Computed values

Compound, Symmetry, Method, Nb–neighbour distance averaged over the 5 closest atoms [Å]
CaNb2O6, "C2/m, monoclinic", r²SCAN, 1.973